At the r²SCAN+U+rVV10 level, V3Br7Cl (P3m1) shows a vanadium 3d occupation number per atom of 3.5, a centroid of the occupied V 3d PDOS (EF = 0) of -2.16 eV, a bromine 4p occupation number per atom of 5.4, a centroid of the occupied Br 4p PDOS (EF = 0) of -3.22 eV, a chlorine 3p occupation number per atom of 5.5 and a centroid of the occupied Cl 3p PDOS (EF = 0) of -4.54 eV.
At the r²SCAN+rVV10 level, C10H8N4O2 (P21/c) shows a carbon 2p occupation number per atom of 2.5, a C 2p-band center vs. VBM (occupied states) of -5.13 eV, a hydrogen 1s occupation number per atom of 0.7, a H 1s-band center vs. VBM (occupied states) of -5.39 eV, an oxygen 2p occupation number per atom of 4.1 and an O 2p-band center vs. VBM (occupied states) of -4.74 eV.